Within PBEsol, LiPbCl₃ (Cmcm) is found to have a cell volume of 436.6 Å³ and a number of formula units Z of 4.

Within r²SCAN, GaAl₄Sb₅O₂₀ (I4₁md) is found to have a cell volume (120 atoms) of 1238 Å³ and a volume per atom of 10.32 Å³.

Within MACE-MPA-0 (machine-learned potential), SnTiO₄ (F-43m) is found to have a cell volume of 657.8 Å³, a number of formula units Z of 4 and a volume per atom of 27.41 Å³.

Within PBEsol, HfTe2 (P-3m1) is found to have a cell volume (Z = 1) of 86.12 Å³.

PdAg₃ (I4/mmm) was studied in MACE-MPA-0 (machine-learned potential), where its cell volume equals 137.9 Å³ and its number of formula units Z equals 2.

NaPd₃Pb₅ (P6/mmm) was studied in r²SCAN, where its cell volume equals 231.2 Å³, its number of atoms in the cell equals 9 and its volume per atom equals 25.69 Å³.

Within r²SCAN, ScTi₃N₂ (P6₃/mmc) is found to have a cell volume (Z = 2) of 155.0 Å³ and a volume per atom of 12.92 Å³.

CdHgZn₂Te₄ (I-4) was studied in LDA, where its cell volume (16 atoms) equals 485.0 Å³ and its volume per atom equals 30.31 Å³.

Within PET-OMat-S (machine-learned potential), Ta₃C₂ (R-3m) is found to have a cell volume (hexagonal axes) of 192.7 Å³ and a number of formula units Z of 3.

Within vdW-DF2, LiSbO₂ (P2₁/m) is found to have a cell volume (8 atoms) of 130.0 Å³.

hexagonal YPdAl (P-62m) was studied in PBE, where its cell volume equals 180.9 Å³ and its number of atoms in the cell equals 9.

Pd₆HfSn (Fm-3m) was studied in PBEsol, where its cell volume equals 497.0 Å³ and its number of atoms in the cell equals 32.

Ca₂PtNi₃ (R-3m) was studied in r2SCAN+SOC, where its cell volume (hexagonal axes, Z = 3) equals 285.9 Å³.

Within r2SCAN+rVV10, Li2BaTa2O7 (I4/mmm) is found to have a cell volume (Z = 2) of 284.6 Å³.

PdTlPb (F-43m) was studied in PBEsol, where its cell volume (12 atoms) equals 289.9 Å³ and its volume per atom equals 24.16 Å³.

Within PBEsol, NbRu₃Al₂ (Cmmm) is found to have a cell volume of 167.6 Å³, a number of formula units Z of 2 and a volume per atom of 13.97 Å³.

Within r²SCAN, SrZnGe₂ (Cmcm) is found to have a cell volume (Z = 4) of 353.4 Å³ and a volume per atom of 22.09 Å³.

Within BEEF-vdW, Ta3NbAs4O4 (P1) is found to have a cell volume of 192.8 Å³ and a number of atoms in the cell of 12.

Pt2Pd3Cu (P4/mmm) was studied in SevenNet-0 (machine-learned potential), where its cell volume equals 89.16 Å³ and its number of formula units Z equals 1.

Hf₄FeBi₂ (I4/mcm) was studied in r²SCAN, where its cell volume (28 atoms) equals 632.2 Å³.

Mg4InTe30O65 (R-3) was studied in r²SCAN, where its cell volume (hexagonal axes) equals 8730 Å³ and its number of atoms in the cell equals 600.

Within PET-OMat-S (machine-learned potential), Fe3Ge (Pm-3m) is found to have a cell volume (Z = 1) of 47.97 Å³.

AgInSe (Cmcm) was studied in PBEsol, where its cell volume equals 289.5 Å³ and its number of formula units Z equals 4.

Within r²SCAN, Y3As2Se (Immm) is found to have a cell volume (Z = 2) of 293.0 Å³.